[r2SCAN+U shifted to the HSE06 gap] Ca2MnFeO5 (Pnma): onset of direct absorption at 1 per μm = 3.12 eV, theoretical onset above band gap = 0.33 eV, onset of direct absorption at 10 per μm = 4.25 eV, direct absorption at 589 nm = 0.00 per μm, efficiency of an ideal solar cell 0.5 μm thick by direct absorption = 3.2 %
[r²SCAN] Ca₃Cu₂Zn₂Si₄ (Immm, #71): bulk modulus = 75 GPa